{"formula": "orthorhombic N5Ta3", "case": "Ni on the Ta site, 8f site at (0, 0.13, 0.56)", "xc": "r²SCAN with HSE06 band edges", "remark": "further charges may be stable", "no-phonon line energy for hole trapping by the defect in charge state -2 [eV]": 1.13, "reorganization energy for hole capture by the q = -2 defect [eV]": 0.49, "⟨ħω⟩ (h⁺ capture, initial q = -2) [meV]": 54, "lower bound to the Huang-Rhys S factor for hole capture at a centre in charge state -2": 9.0, "classical barrier ΔEb for non-radiative hole capture in the -2 charge state [eV]": 0.21, "luminescence band maximum for radiative capture of a hole by the defect with charge -2 [eV]": 0.64}
{"formula": "monoclinic Al2Se3", "sg": "Cc, #9", "case": "Ti on the Al site, 4a (0, 0.07, 0)", "xc": "r²SCAN with HSE06 band edges", "ZPL energy for electron capture by the +1 charge state [eV]": 2.11, "Franck–Condon shift for electron capture at charge +1 [eV]": 0.27, "average phonon energy ⟨ħω⟩ for electron trapping at a defect of charge +1 [meV]": 36, "Huang–Rhys factor (lower bound) for electron capture in the +1 charge state": 7.5, "classical barrier for electron capture by multiphonon emission at a center of charge +1 [eV]": 3.16, "PL peak position for radiative electron capture by the +1 charge state [eV]": 1.84}
{"formula": "moganite (O2Si)", "case": "F on the O site, 8f site at (0.11, 0.16, 0.93)", "xc": "r²SCAN with HSE06 band edges", "remark": "further charges may be stable", "no-phonon line energy for hole trapping by the defect in charge state -1 [eV]": 5.18, "reorganization energy for hole capture by the q = -1 defect [eV]": 3.01, "⟨ħω⟩ (h⁺ capture, initial q = -1) [meV]": 54, "classical barrier ΔEb for non-radiative hole capture in the -1 charge state [eV]": 0.39, "luminescence band maximum for radiative capture of a hole by the defect with charge -1 [eV]": 2.17, "luminescence band width at room temperature for capture of a hole by the defect with charge -1 [eV]": 1.08}
{"formula": "monoclinic SSe2Zn3", "sg": "Cc, #9", "case": "Se-on-Zn antisite, 4a (0.0, 0.24, 0.51)", "xc": "r²SCAN with HSE06 band edges", "remark": "further charges may be stable", "ZPL energy for electron capture by the +1 charge state [eV]": 1.90, "Franck–Condon shift for electron capture at charge +1 [eV]": 0.48, "average phonon energy ⟨ħω⟩ for electron trapping at a defect of charge +1 [meV]": 22, "classical barrier for electron capture by multiphonon emission at a center of charge +1 [eV]": 1.04, "PL peak position for radiative electron capture by the +1 charge state [eV]": 1.42, "PL band width W(300 K) for electron capture by the +1 state [eV]": 0.38}